Simulation summary

BaSn2O3 (C2/c) | DFT-r2SCAN (remark: doubtful) | conduction-band effective mass: 0.59 m_0
LaAcBiN (P4/nmm) | r2SCAN+rVV10 | conduction-band effective mass: 0.28 m_0
K3NaTc2O8 (C2/m) | DFT-r2SCAN | conduction-band effective mass: 7.10 m_0
K4HI2Cl (P2/m) | r2SCAN+rVV10 | conduction-band effective mass: 0.82 m_0
ordered Si0.5Sn0.5 (P3m1) | GLLB-SC | conduction-band effective mass: 0.14 m_0
Y6ScInN8 (P2/m) | DFT-PBEsol | conduction-band effective mass: 0.21 m_0
Bi2MnTe4 (C2/m) | r2SCAN+rVV10 | conduction-band effective mass: 0.62 m_0
WBr2Cl2 (C2/m) | r2SCAN+U+rVV10 | conduction-band effective mass: 3.50 m_0
BaHgO2 (P6_322) | DFT-r2SCAN | conduction-band effective mass: 0.59 m_0
ErPS (Pnma) | DFT-r2SCAN | conduction-band effective mass: 0.28 m_0
KAgThS3 (Cmcm) | r2SCAN+rVV10 | conduction-band effective mass: 1.40 m_0
Cs2LaNdSe4 (P2/m) | r2SCAN+rVV10 | conduction-band effective mass: 0.56 m_0
Rb2U3O8(IO3)4 (P-1) | DFT-r2SCAN | conduction-band effective mass: 35.00 m_0
anhydrite (CaSO4) (Cmcm) | DFT-r2SCAN | conduction-band effective mass: 0.53 m_0
Te2As2S (R-3m), isolated sheet, 1-layer | DFT (LDA) | conduction-band effective mass: 0.09 m_0
MgTeO4 (Pnc2) | DFT-r2SCAN | conduction-band effective mass: 0.41 m_0